First-principles data

[HSEsol] tetragonal NaMgAsO4 (I-4) (remark: doubtful): hole effective mass (harmonic mean over directions) = 5.411 mₑ
[PBEsol] tetragonal Hg2Cd3S4Se (I-4m2) (remark: doubtful: the gap is so narrow that the bands may be inverted): hole effective mass (harmonic mean over directions) = 0.087 mₑ
[r²SCAN+rVV10] triclinic Ge4S7O (P1): hole effective mass (harmonic mean over directions) = 0.727 mₑ, ΔH_mix relative to GeO2 (P41212) and GeS2 (P41212) = 31.48 meV per atom
[mBJ] rhombohedral BaZnGe2O6 (R-3), in the SrZnGe2O6 lattice (remark: doubtful): hole effective mass (harmonic mean over directions) = 2.586 mₑ
[r2SCAN] trigonal Cd2Mg2SSe3 (P3m1): hole effective mass (harmonic mean over directions) = 0.472 mₑ
[MVS] tetragonal Sr2SiO4 (I4/mmm): hole effective mass (harmonic mean over directions) = 1.183 mₑ
[PBEsol] orthorhombic ordered Mg0.5Hg0.5Te (Pmn2_1), -0.75% axial strain in the [010] direction: hole effective mass (harmonic mean over directions) = 0.398 mₑ, strain energy per atom = 0.240 meV per atom, uniaxial stress (+ tensile, − compressive) = -0.267 GPa
[rVV10] monoclinic CH7N7O4 (Pc), -1% biaxial strain parallel to (001) (remark: doubtful): hole effective mass (harmonic mean over directions) = 4.145 mₑ
[PBEsol] Cd3SSeTe (Imm2): hole effective mass (harmonic mean over directions) = 0.146 mₑ
[r2SCAN] orthorhombic RbLi2BrCl2 (Immm), -1.6% axial strain in the [010] direction (remark: doubtful): hole effective mass (harmonic mean over directions) = 1.549 mₑ
[rVV10] C6H7FO3 (P1) (remark: doubtful): hole effective mass (harmonic mean over directions) = 5.879 mₑ
[r2SCAN] monoclinic Mg2Pb5S5Se2 (Cm): hole effective mass (harmonic mean over directions) = 0.279 mₑ
[r²SCAN+D3(BJ)] orthorhombic sodium scandium hydride NaScH4 (Cmcm): hole effective mass (harmonic mean over directions) = 1.257 mₑ
[EV93] La4SiGeBr4 (P2/m) (remark: doubtful): hole effective mass (harmonic mean over directions) = 0.973 mₑ
[optB88-vdW] orthorhombic magnesium cadmium zinc oxide Mg2CdZnO4 (Pmmm): hole effective mass (harmonic mean over directions) = 0.850 mₑ
[PBEsol] In2SnS5 (P1): hole effective mass (harmonic mean over directions) = 0.606 mₑ